Computed values

Calculations on Ga8PtSc2 (No. 123) with r²SCAN yield an imaginary dielectric function ε2 (interband only) at 0.5 eV of 53, an imaginary dielectric function ε2 (interband only) at 0.75 eV of 42, an imaginary dielectric function ε2 (interband only) at 1 eV of 33, an imaginary dielectric function ε2 (interband only) at 1.25 eV of 36, an imaginary dielectric function ε2 (interband only) at 1.5 eV of 30 and an imaginary dielectric function ε2 (interband only) at 2 eV of 27.

With r²SCAN, we obtain for HgCu2Ba3O6 (No. 123) an effective mass of electrons in the (001) plane of 0.57 mₑ.

With r²SCAN, we obtain for Au5PdMg4 (No. 123) a closest Mg–Au contact distance of 2.76 angstrom and a closest Pd–Au contact distance of 2.81 angstrom.

With r²SCAN, we obtain for CsCl-type MgDy a bulk resistivity at room temperature of 43.0 uOhm cm.

Calculations on a neutral H interstitial in Y2O2Te (I4/mmm) (25-atom cell, from the pure elements) with r²SCAN yield a ΔEf of 1.38 eV.

Calculations on Ti3Fe9O16 (No. 2) with r2SCAN+U shifted to the HSE06 gap yield a calculated excess of the optical onset over the energy gap of 0.36 eV, a direct absorption onset at α = 10 μm⁻¹ of 2.60 eV, a direct absorption coefficient at 589 nm of 3.4 per μm and a maximum theoretical PV efficiency for a 0.5-micrometer-thick absorber (direct absorption only) of 20.6 %.

With r2SCAN+rVV10, we obtain for BiGa (No. 11) a bare Drude plasma energy of 8.64 eV, a minimum unscreened plasma energy over polarizations of 4.92 eV, a position of the lowest plasmon resonance of 13.67 eV, a plasmonic quality factor −ε1/ε2 at 633 nm of 1.2, a fraction of incident sunlight absorbed by an opaque specimen of 16 % and a daylight transmittance of a 10 nm film of 14 %.

Calculations on Ni2SnSb (P-6m2) with LAK yield a density of states within about 0.2 eV of the Fermi energy of 0.508 states/eV per atom and a Fermi velocity averaged over the Fermi surface of 6.436 10⁵ m/s.

Calculations on Al7Au2Ca3 (No. 166) with r²SCAN yield a closest Au–Al contact distance of 2.65 angstrom, a NN Al–Al separation of 2.76 angstrom, a closest Ca–Au contact distance of 3.24 angstrom and a closest Ca–Al contact distance of 3.27 angstrom.

Calculations on ZnRhNiSc (No. 216) with r²SCAN yield an imaginary dielectric function ε2 (interband only) at 3 eV of 13 and an imaginary dielectric function ε2 (interband only) at 5 eV of 11.

With HSE06, we obtain for Zr4ScN5(110) (No. 87) (t_film = 10.1 Å) a density of states within about 0.2 eV of the Fermi energy of 0.280 states/eV per atom.

With SG4, we obtain for TlPO4 (No. 82) a frequency of the lowest Γ-point optical mode (negative values denote imaginary frequencies) of 94.37 cm-1.

With PBEsol, we obtain for CdMgSSe (Pmm2) (remark: without LO-TO splitting) a top zone-centre optical mode of 332 cm-1.

With r²SCAN, we obtain for Pd2Cl5F3 (No. 8) (biaxially strained by -3.6% in the (001) plane) a volume of 18.7 Å³ per atom.

With r2SCAN+rVV10, we obtain for ZrRb3S3 (No. 12) an average electron effective mass of 0.74 mₑ.

With HSE06, we obtain for MnTlO3 (No. 15) a calculated bandgap of 1.22 eV.

With r²SCAN, we obtain for LaC2 (No. 15) a Vzz(La) of 6.09 ×10²¹ V/m², an asymmetry parameter of the electric field gradient at La of 0.45, a magnitude of e²qQ/h at the La site of 30.3 MHz, a highest ν_NQR(La) of 6.36 MHz, a Vzz(C) of -5.97 ×10²¹ V/m² and an asymmetry parameter of the electric field gradient at C of 0.06.

Calculations on electrons in ordered Mg0.5Hg0.5S (No. 160) with HSE06 + SOC yield a thermoelectric power at 900 K and a carrier density of 1e+18 cm⁻³ of -412 μV/K, a thermoelectric power at 900 K and a carrier density of 1e+19 cm⁻³ of -222 μV/K and a thermoelectric power at 900 K and a carrier density of 1e+20 cm⁻³ of -80 μV/K.

Calculations on Os2Zr(0001) (No. 194) (top layer a half-occupied layer of Os, then Zr) with r²SCAN yield a change in distance of the outermost Os atoms from the slab midplane on relaxation of -0.23 angstrom.

Calculations on electrons in Cu2Nd4O7 (No. 12) with HSE06 yield a max. power factor/τ (Seebeck magnitude ≥ 100 μV/K, T = 300 K) of 3.0 ×10¹⁰ W/(m K² s) and a max. power factor/τ (Seebeck magnitude ≥ 100 μV/K, T = 600 K) of 23 ×10¹⁰ W/(m K² s).

Calculations on CaCs2Se2 (No. 72) with HSE06 yield a calculated bandgap of 3.19 eV.

Calculations on a dilute Sn solute in BaAs3 (C2/m) with r2SCAN+rVV10 (remark: it replaces As) yield an enthalpy of solution at saturation of 0.02 eV and a solute misfit volume of 5.6 Å³ per solute atom.

With r²SCAN, we obtain for HfMnRhIr (F-43m) a site-resolved magnetic moment (Mn) of 4.09 Bohr magnetons, a site-resolved magnetic moment (Rh) of 0.55 Bohr magnetons and a site-resolved magnetic moment (Ir) of 0.40 Bohr magnetons.

Calculations on GaZnSr2N (No. 11) with r²SCAN yield a magnitude of e²qQ/h at the Ga site of 46.9 MHz, a highest ν_NQR(Ga) of 23.6 MHz, a Vzz(N) of 1.96 ×10²¹ V/m², an asymmetry parameter of the electric field gradient at N of 0.42, a magnitude of e²qQ/h at the N site of 0.967 MHz and a highest ν_NQR(N) of 0.828 MHz.

With r²SCAN, we obtain for PtNi2Ti3 (No. 10) a site-resolved magnetic moment (Ni) of 0.23 Bohr magnetons.

With r²SCAN, we obtain for GaPt2Sc3 (No. 123) an absorption cross section per unit volume of a small sphere in water from 400 to 700 nm of 24 μm²/μm³ and an absorption cross section per unit volume of a small sphere in water from 700 to 1350 nm of 5.7 μm²/μm³.

Calculations on MnBi2F8 (No. 12) with r2SCAN+U yield an incompressibility of 103 GPa.

With B1WC, we obtain for AgNaI6 (No. 2) a calculated Eg^dir of 1.062 eV.

With r²SCAN, we obtain for La3MnAl3Sn2 (P-62m) (remark: metallic, and in good metals electrons carry most of the heat) a B/G of 1.55, a longitudinal sound velocity of 4.53 km s⁻¹, a transverse sound velocity of 2.66 km s⁻¹, a Debye-averaged speed of sound of 2.95 km s⁻¹, a Debye temperature of 300 K and a minimum lattice thermal conductivity of 0.64 W/(m·K).

With r²SCAN, we obtain for Sc2TiPt2In3 (Amm2) a volume of 19.5 Å³ per atom.

Calculations on holes in GeSiO4 (P3121) with HSE06 + SOC (remark: The holes are so heavy that they may hop rather than move in bands, which the calculation assumes) yield a thermoelectric power at 900 K and a carrier density of 1e+18 cm⁻³ of 877 μV/K, a thermoelectric power at 900 K and a carrier density of 1e+19 cm⁻³ of 679 μV/K, a thermoelectric power at 900 K and a carrier density of 1e+20 cm⁻³ of 481 μV/K and a thermoelectric power at 900 K and a carrier density of 1e+21 cm⁻³ of 283 μV/K.

With r2SCAN+rVV10 with HSE06 band edges, we obtain for a film of calcium hydride iodide (001) on gold(III) oxide (110) a valence band offset ΔEv (positive if lower in Au2O3) of 0.57 eV and a conduction band offset ΔEc (positive if lower in Au2O3) of 1.99 eV.